{"formula": "SbAsO4", "sg": "C2/c", "xc": "r²SCAN shifted to the HSE06 gap", "n (E ∥ b, λ = 589 nm)": 2.02, "n(589 nm) at 34° from the a axis": 2.10, "RI at 589 nm (20° from the c axis)": 2.22}
{"formula": "Ca3TcO6", "sg": "R-3", "xc": "r²SCAN shifted to the HSE06 gap", "index of refraction at 589 nm for light polarized perpendicular to the c-axis": 0.88, "refractive index at 589 nm for light polarized along c": 1.14}
{"formula": "Li₂SeO₄·H₂O", "sg": "P2₁, monoclinic", "xc": "r²SCAN shifted to the HSE06 gap", "n(589 nm) at 44° from the a axis": 1.56, "RI at 589 nm (26° from the c axis)": 1.58, "n (E ∥ b, λ = 589 nm)": 1.58}
{"formula": "K₆H₄S", "sg": "Cmcm, orthorhombic", "xc": "r²SCAN+rVV10 shifted to the HSE06 gap", "RI at 589 nm (along a)": 1.70, "n (E ∥ b, λ = 589 nm)": 1.74, "refractive index at 589 nm for light polarized along c": 1.72}
{"formula": "Cr₂NiO₆", "sg": "P1̄, triclinic", "xc": "r²SCAN+U shifted to the HSE06 gap", "refractive index at 589 nm for light polarized along c": 2.51, "index of refraction at 589 nm along a principal axis tilted 12° from b": 2.56, "refractive index nearly perpendicular to (100) at a wavelength of 589 nm": 2.60}
{"formula": "AlCa₃N₃", "sg": "P2₁/c, monoclinic", "xc": "r²SCAN shifted to the HSE06 gap", "n(589 nm) at 16° from the a axis": 2.33, "RI at 589 nm (12° from the c axis)": 2.35, "n (E ∥ b, λ = 589 nm)": 2.36}
{"formula": "Ca₃SeO₆", "sg": "R3̄, rhombohedral", "xc": "r²SCAN shifted to the HSE06 gap", "index of refraction at 589 nm for light polarized perpendicular to the c-axis": 1.83, "refractive index at 589 nm for light polarized along c": 1.81}
{"formula": "P2Se", "sg": "Pm", "xc": "r²SCAN+rVV10 shifted to the HSE06 gap", "n(589 nm) at 34° from the a axis": 2.95, "n (E ∥ b, λ = 589 nm)": 3.46, "RI at 589 nm (43° from the c axis)": 3.52}